Compound  Space group  System  Functional  Remark  Result
orthorhombic ZrFe4Si2  Pnnm, orthorhombic  (120)-oriented surface  DFT (r2SCAN)  -  surface energy γ 2.14 J/m^2
monoclinic FeTaTe3  P21/m, monoclinic  -  hybrid DFT (HSE06)  -  CBM effective mass 0.29 mₑ
NiPd8B  C2/m  double counting: fixed, bands: pbesol, kelvin: 600  PBEsol+DMFT at 600 K with a fixed double counting, paramagnetic  -  band gap of the paramagnetic state from DMFT 0.0 eV; largest screened local moment along one axis from paramagnetic DMFT 0.82 μB; largest equal-time local moment ⟨m_z²⟩^(1/2) from dynamical mean-field theory (DMFT) 1.04 μB
trigonal Rb2LiVBr6  P-3m1, trigonal  neutral lithium interstitial, supercell of 30 atoms  DFT (r2SCAN)  -  near-EF spin polarization 100 %; net spin magnetisation per cell 7 μB; maximum local spin moment 2.222 μB
TlSe-type TlInTe2  -  -  DFT (r2SCAN)  -  net spin moment 0.00 Bohr magnetons per atom
glassy As25Ga13Se62  -  -  r2SCAN+rVV10  a learned potential made the glass  mass density (ρ) 4.501 g/cm3; E 20.903 GPa; mean coordination number (MCN) 2.620; average bond length 2.421 Å; formation energy E_f -0.202 eV per atom
tetragonal Mg14AgIn  P4/mmm, tetragonal  -  DFT (r2SCAN)  -  G-modulus 15 GPa; E 41 GPa
rhombohedral GdCo12B6  R-3m, rhombohedral  -  DFT (r2SCAN)  -  logarithmic volume derivative of the magnetic moment 1.05; incompressibility K 219 GPa
amorphous Hf70Mg30 oxynitride with 31% N  -  -  DFT (r2SCAN)  a learned potential made the glass  ε(0) 19.116
Pd3Bi2Te2  C2/m  -  r2SCAN+rVV10  -  plasma frequency along the a axis 3.50 eV; ωp,b 3.27 eV; ħω_p,c 3.35 eV; maximum directional plasma frequency ωp,max 3.54 eV
tetragonal ordered Mg0.25Zn0.75S  I-42m, tetragonal  sulfur-on-zinc antisite defect, crystallographic site 4d, (x, y, z) = (0, 0.5, 0.25)  r2SCAN with HSE06 band edges  further charges may be stable  spectral width of the emission at T = 300 K (h⁺ capture, initial q = -1) 0.51 eV
monoclinic FrRbCu2Te2  Cm, monoclinic  -  r2SCAN+rVV10  -  ΔE_hull 11 meV atom⁻¹; calculated density 5.67 g/cm3; E_form (SOC) -0.678 eV per atom
Yb2FeC4  Ibam  -  DFT (r2SCAN)  -  EFG tensor eigenvalue Vzz for Fe 7.50 ×10²¹ V/m²; quadrupole asymmetry parameter for iron 0.40
monoclinic Rb2PaPo3  C2/m, monoclinic  -  r2SCAN+rVV10 shifted to the HSE06 gap  -  theoretical absorption onset energy minus bandgap 0.53 eV; photon energy hν at the 10 per micron onset of direct absorption 3.50 eV; α_dir(589 nm) 0.00 per μm; theoretical maximum power conversion efficiency of a 0.5 μm thick solar cell from direct absorption 3.9 %
zircon-type YbAsO4  -  at 300 kelvin  DFT (r2SCAN)  -  Λ_median of heat-carrying phonons 42 nm; median group velocity of heat-carrying phonons 3.0 km s⁻¹; median relaxation time τ of the heat carriers 14 ps
cubic TiNiZn3  Pm-3m, cubic  -  DFT (r2SCAN)  -  Ep,mid/Ep,max of the three principal plasma energies 1; solar absorptivity of a planar surface 44 %; visible light transmission (VLT) at 200 nm film thickness 0.00 %; plasmonic quality factor −ε1/ε2 at 555 nm 0.00; reflectivity R(λ = 555 nm) 50 %; variation of reflectance R with polarisation at 555 nm 0 points